At the Boltzmann equation in r²SCAN+rVV10, with S's mass set to 154.5 level, 1T-HfS2 in P-3m1 (temperature: 300, mass of: S, mass: 154.5) shows a coherence fraction κC/(κP + κC) at 300 K from r2SCAN BTE calculations with one element's mass modified of 0.00 %, a four-phonon contribution to the total scattering rate of heat-carrying phonons at 300 K with one element's mass modified (BTE, r2SCAN) of 7.0 %, a Λ50 at 300 K (phonon BTE, r2SCAN, mass of one element changed) of 64.8 nm, a κL along a at 300 K (BTE, r2SCAN, one element's mass modified) of 13.09 W/m·K, a κL along b at 300 K (r2SCAN, phonon BTE, modified mass for one element) of 13.09 W/m·K and a r²SCAN Boltzmann transport lattice thermal conductivity κ_lat along c at 300 K with an artificial mass for one element of 2.06 W/m·K.

At the Boltzmann equation in r²SCAN, with Ba's mass set to 56.4 level, Ba4ZrN4 in P-1 (temperature: 300, grain: 20, mass of: Ba, mass: 56.4) shows a coherence fraction κC/(κP + κC) at 300 K from r2SCAN BTE calculations with one element's mass modified of 42.85 %, a four-phonon contribution to the total scattering rate of heat-carrying phonons at 300 K with one element's mass modified (BTE, r2SCAN) of 21.3 %, a Λ50 at 300 K (phonon BTE, r2SCAN, mass of one element changed) of 5.3 nm, a κL along a at 300 K (BTE, r2SCAN, one element's mass modified) of 1.38 W/m·K, a κL along b at 300 K (r2SCAN, phonon BTE, modified mass for one element) of 1.22 W/m·K and a r²SCAN Boltzmann transport lattice thermal conductivity κ_lat along c at 300 K with an artificial mass for one element of 1.35 W/m·K.